DFT results

crystal  symmetry  system  experimental value  theory  formation energy [eV atom⁻¹]
CPb8Si7  R3m  -  -  DFT-r2SCAN  0.56
HfP2  P6/mmm  -  -  DFT (LDA)  -0.31
Hf4N4Zr  I4/m  -  -  DFT-r2SCAN  -1.73
SrNi3In2  P6/mmm  -  -  DFT-r2SCAN  -0.16
LaO6RhSr3  R-3c  -  -  DFT-r2SCAN  -2.73
Na2CeSb2S6  C2/m  -  -  r2SCAN+rVV10  -1.09
Rb2LiRhH6  P-3m1  -  -  DFT-r2SCAN  -0.47
GeLa2Si3Zn4  P-4m2  -  -  DFT-r2SCAN  -0.46
Al2CdZr  P4/mmm  -  -  DFT-r2SCAN  -0.40
Ru6Al5Si  Cmmm  -  -  DFT-r2SCAN  -0.74
Mg2Sc3ZrON5  Pm  -  -  DFT-r2SCAN  -2.07
NZr6  P-31m  -  -  optB88-vdW  -0.57
MoPdAg2  P2/m  -  -  DFT-r2SCAN  -0.03
ferroelectric orthorhombic O2Zr  -  -  O2Zr (phase not stated): formation enthalpy = -3.731 eV/atom (298 K)  DFT-r2SCAN  -3.73
O3SrZn2  Immm  -  -  DFT-PBEsol  -1.91
CdInIr  Pmmm  -  -  r2SCAN+rVV10  -0.17
GeNiSi  P4/mmm  superlattice with a 2 + 2 repeat  -  DFT-HSE06  -0.25
Cu3Ti2Ta2O12  Pn-3  -  -  r2SCAN+U  -2.47
Ba3Sn5  Fdd2  -  -  DFT-r2SCAN  -0.68
Ge2PtRh3  Pmc21  -  -  DFT-r2SCAN  -0.45
orthorhombic GdO3Ti  -  -  -  r2SCAN+U  -3.55
CoGa2O6Pt  C2/c  -  -  r2SCAN+U  -1.54
B2Co3Lu  P6/mmm  -  -  r2SCAN0  -0.30
NNb13Sc  P4/mmm  -  -  DFT-r2SCAN  -0.23
Se2TeZn  C2/m  -  -  rev-vdW-DF2  -0.21
AgGeSb  P63mc  -  -  DFT-r2SCAN  0.26
Cs2UCl4F2  P-1  -  -  r2SCAN+U  -2.75
GePPr2  P21/c  -  -  DFT-HSE06  -1.24
CoO32Ti7V16  I-42m  -  -  r2SCAN+U  -2.62
Cu5W  P-62m  -  -  DFT-PBEsol  0.25
CdZr2  I4/mmm  -  -  DFT-r2SCAN  -0.13
Cu2Na2O11Si4  P-1  -  -  DFT-r2SCAN  -2.38